DFT (r2SCAN) run on HfPt₄Zn₂Ga (P4/mmm) finished: nearest neighbours (Pt–Ga) = 2.70 Å, nearest neighbours (Pt–Zn) = 2.70 Å, nearest neighbours (Hf–Pt) = 2.75 Å
DFT (r2SCAN) run on Sc₄C₂PS (P-6m2) finished: permittivity at 633 nm (ε1) = 8.4, permittivity at 633 nm (ε2) = 8.1
DFT (r2SCAN) run on Y₃Sc₄ (C2/m) finished: magnetisation = 0.032 T, spin polarisation at Fermi level = -12 %
DFT (r2SCAN) run on Pd3Pt2Au4 (C2/m) finished: mean Bader basin volume (Pd) = 14.9 Å³, mean Bader basin volume (Pt) = 16.9 Å³, mean Bader basin volume (Au) = 16.6 Å³
r2SCAN+rVV10 run on thortveitite (Sc2Si2O7) (C2/m), Pd substituting for Sc, 25% Pd finished: net spin moment of the cell = 1 μB, largest spin moment on one atom = 0.653 μB
DFT (r2SCAN) run on MgMoO₄·H₂O (P-1) finished: highest phonon frequency = 3670 cm-1, highest longitudinal phonon frequency at gamma = 3670 cm-1, mean phonon frequency = 678 cm-1, Debye temperature of the mean phonon frequency = 1300 K, widest phonon gap = 1920 cm-1, zero point energy = 126.0 meV/atom
DFT (r2SCAN) run on Ti₄Ir₂Co (R-3m), (10-11) facet, 10.9 Å film (remark: doubtful) finished: net magnetic moment = 0.09 μB per atom
r2SCAN+rVV10 with HSE06 band edges run on cubic ScF₃(110) on a monoclinic ZrS₃(001) substrate finished: valence offset (film less substrate) = -6.49 eV, conduction offset (film less substrate) = 0.33 eV
DFT (r2SCAN) run on La₂AgAlS₅ (Cmc2₁) finished: theoretical least direct gap = 1.73 eV
mBEEF run on Tl₂SnPbS₃ (Cm) finished: theoretical band gap = 0.63 eV
PBEsol, with the gap widened to HSE06's run on LiNbO3-type ZnSnO3 (R3c) finished: electronic permittivity with the gap widened to HSE06's = 4.2, static permittivity with the gap widened to HSE06's = 17.2
DFT (r2SCAN) run on Sr₆In₅ (Immm) finished: states at the Fermi level per eV per atom of its element (Sr 4d) = 0.33, states at the Fermi level per eV per atom of its element (In 5s) = 0.023, states at the Fermi level per eV per atom of its element (In 5p) = 0.55
r2SCAN+rVV10 run on Cs₃Na₂I₃Br₂ (I4/mmm) finished: volume = 44.7 Å³ per atom
r2SCAN+rVV10 shifted to the HSE06 gap run on YHI₂ (R3m) finished: refractive index at long wavelengths = 2.31, electronic permittivity = 5.35, refractive index at 589 nm = 2.43, birefringence at long wavelengths = 0.022, birefringence at 589 nm = 0.037, Abbe number = 16
r2SCAN+rVV10 run on Sr₂CrNbO₆ (C2/m), at 4 GPa (remark: not the ground state) finished: largest spin moment on one atom = 2.464 μB
r2SCAN+rVV10 run on C₁₄H₁₂N₂NiO₄ (P2₁/c) finished: theoretical least direct gap = 1.82 eV
hybrid DFT (HSE06) run on Sr₂Pb₃O₈ (C2/m) finished: theoretical band gap = 2.45 eV
r2SCAN shifted to the HSE06 gap run on Ac₂ClF₅ (Immm) finished: onset of direct absorption at 1 per μm = 7.71 eV, theoretical onset above band gap = 0.28 eV, onset of direct absorption at 10 per μm = 8.19 eV, direct absorption at 589 nm = 0.00 per μm, efficiency of an ideal solar cell 0.5 μm thick by direct absorption = 0.0 %
hybrid DFT (HSE06) run on cuspidine-type Pr₄Ga₂O₉, praseodymium on the gallium site (Pr_Ga), site 4e at 0.15 0.19 0.62 (remark: 4f levels left out) finished: transition level above valence band (0/-2) = 4.67 eV, transition level below conduction band (0/-2) = 0.48 eV
hybrid DFT (HSE06) run on CoCu₄Ag₄ (I4/mmm) (remark: not the ground state) finished: density of states within about 0.2 eV of the Fermi level = 0.230 states/eV per atom, spin polarisation near the Fermi level = -6.59 %, largest spin moment on one atom = 2.043 μB
DFT (r2SCAN) run on Mg3N2 (R-3c) finished: energy above hull = 56 meV/atom, cohesive energy = 3.81 eV/atom, density = 2.80 g/cm³ [observed: Mg3N2 (Ia-3): cohesive energy = 442.96 kcal/mol (enthalpy of atomisation at 298.15 K); Mg3N2 (Mn2O3 type, Ia-3): density = 2.712 g/cm³]
DFT (r2SCAN) run on Er₂Cu(SO₄)₂(TeO₃)₂ (P-1), at 300 K finished: lattice thermal conductivity (a) = 2.7 W/(m K), lattice thermal conductivity (b) = 1.9 W/(m K), lattice thermal conductivity (c) = 1.9 W/(m K)
r2SCAN+rVV10 run on YAuTe₂ (Amm2) finished: field gradient Vzz (Y) = 4.05 ×10²¹ V/m², field gradient's asymmetry (Y) = 0.09
DFT (r2SCAN) run on (ScₓGd₁₋ₓ)₂O₃ (x = 0.375) (Ia-3), random alloy finished: volume = 14.2 Å³ per atom
hybrid DFT (HSE06) run on YAG (Y3Al5O12) (Ia-3d), Cr on Y's site (remark: further charges may be stable) finished: emission width at 300 K (hole capture at charge -1) = 0.78 eV
r2SCAN + spin-orbit coupling run on AgCd₂GaS₄ (Pmn2₁) finished: undoped Seebeck coefficient (a, 900 K) = -787 μV/K, undoped Seebeck coefficient (b, 900 K) = -696 μV/K, undoped Seebeck coefficient (c, 900 K) = -763 μV/K
r2SCAN with HSE06 band edges run on arsenopyrite-type rhodium diphosphide, substitutional selenium on the phosphorus site (Se_P), site 4e at 0.34 0.62 0.13, in the growth that favours it most (remark: further charges may be stable) finished: formation energy with Fermi level in mid gap = 0.46 eV
DFT (r2SCAN) run on TbFe₆Ga₆ (Immm) finished: electrons per atom (filled shells, Ga 4p) = 2.3, band centre from the Fermi level (filled shells, Ga 4p) = -3.49 eV
optB88-vdW run on AlAsS₄ (I-4) (remark: doubtful: it includes the strain energy of another functional's geometry) finished: formation energy = -0.56 eV per atom
DFT (r2SCAN) run on Sc2Mg (I4/mmm) finished: colour CIELAB (L*) = 82, colour CIELAB (a*) = -3, colour CIELAB (b*) = 4, colour CIELAB (C*) = 5
r2SCAN+rVV10 run on Na₂ZnSiTe₄ (I-42m) finished: mean Bader basin volume (Na) = 10.7 Å³, mean Bader basin volume (Zn) = 15.9 Å³, mean Bader basin volume (Si) = 15.5 Å³, mean Bader basin volume (Te) = 42.5 Å³
DFT (PBEsol) run on Co₄Al₃Si (P4/mmm) finished: transverse speed of sound in a polycrystal = 4.076 km/s, elastic Debye temperature = 606.7 K